First-principles data

r²SCAN+D3(BJ) run on monoclinic W2MoS6 (#8) finished: mean distance from W to its 6 nearest neighbours = 2.402 Å